DFT results

- MgZrN2 [I41/amd, No. 141]: a search for surface states (r2SCAN) (remark: may differ on a face or cut of like energy) calculated extent of unoccupied surface states into the band gap 0.00 eV, calculated band gap narrowing due to occupied surface states 0.33 eV, calculated portion of the bandgap spanned by surface states 0.33 eV